Calculated properties

Crystal & Symmetry & Method & Remark & Result \\
\hline
Mg4I5Br3 & Cm & r2SCAN+D3(BJ) & - & unit-cell volume 760.2 Å³; number of formula units Z 2 \\
potassium indium iodide KInI3 & R3 & WC & - & cell volume (hexagonal axes) 1286 Å³; number of formula units Z 6 \\
hafnium germanide Hf6Ge & P1 & DFT-r2SCAN & - & unit cell volume (Z = 11) 1622 Å³; volume per atom 21.06 Å³ \\
Mg-Fe-Pt compound MgFePt2 & P4/mmm & BEEF-vdW & - & unit-cell volume (4 atoms) 60.80 Å³ \\
TlAsSe2 & P21/c & r2SCAN-L & - & unit cell volume 1880 Å³; number of formula units Z 16; volume per atom 29.38 Å³ \\
Cs2AgSiBr5Cl & I4mm & DFT-r2SCAN & - & cell volume 616.6 Å³; number of atoms in the cell 20; volume per atom 30.83 Å³ \\
cubic BAs & F-43m & vdW-DF2 & - & volume of the unit cell (8 atoms) 118.0 Å³; volume per atom 14.75 Å³ \\
BaNiPF & P4/nmm & MACE-MPA-0 (machine-learned potential) & doubtful: it relaxed to a cell whose proportions differ from the given one's by over 8% & unit cell volume (8 atoms) 155.2 Å³; volume per atom 19.40 Å³ \\
cesium sodium selenide CsNaSe & P42/mmc & mBEEF & - & volume of the conventional unit cell (Z = 2) 246.3 Å³; volume per atom 41.04 Å³ \\
Ru4PtAl5 & P4/mmm & optB88-vdW & - & unit cell volume 137.1 Å³; number of atoms in the cell 10; volume per atom 13.71 Å³ \\
Al3PAs2 & Immm & DFT-HSE06 & - & unit cell volume (Z = 2) 208.3 Å³ \\
TlGeTe3 & R-3 & r2SCAN+rVV10 & - & unit cell volume (hexagonal axes) 969.0 Å³; number of atoms in the cell 30; volume per atom 32.30 Å³ \\
CdHgSSe & P3m1 & Stillinger-Weber (force field) & - & cell volume V (4 atoms) 105.5 Å³; volume per atom 26.37 Å³ \\
thorium silicide ThSi & Pm-3m & r2SCAN+SOC & - & conventional cell volume (Z = 1) 48.06 Å³; volume per atom 24.03 Å³ \\
tungsten molybdenum oxide WMoO6 & P4mm & revTPSS & - & unit cell volume 114.8 Å³; number of formula units Z 1; volume per atom 14.35 Å³ \\
neptunium iodide NpI3 & P63/m & DFT-r2SCAN & not the ground state & volume of the conventional unit cell 313.9 Å³; number of atoms in the cell 8; volume per atom 39.24 Å³ \\